- CrH₂C₄PO₄ in Cmce: r2SCAN+rVV10 volume of the conventional unit cell (Z = 8) 1303 Å³
- BaPtSi in P2₁3: DFT (PBEsol) unit cell volume 292.0 Å³, number of formula units Z 4
- CsNb₃Sn₅ in P6/mmm: r2SCAN+rVV10 unit-cell volume (9 atoms) 227.4 Å³
- TiCoAg in I4mm: HSE12s cell volume 86.45 Å³, number of formula units Z 2
- Ga₂Al₄Si₅P₅ in R3m: r2SCAN meta-GGA unit cell volume (hexagonal axes) 985.9 Å³, number of atoms in the cell 48
- CdZnO₂ in R3m: PET-OMat-S (machine-learned potential) unit cell volume (hexagonal axes) 175.1 Å³, number of formula units Z 3
- Pd6InSb in P4/mmm: PET-OMAD-S (machine-learned potential) volume of the conventional unit cell 125.5 Å³, number of atoms in the cell 8
- MnGa2 in P6/mmm: HSE06 hybrid DFT unit cell volume 51.31 Å³, number of atoms in the cell 3, volume per atom 17.10 Å³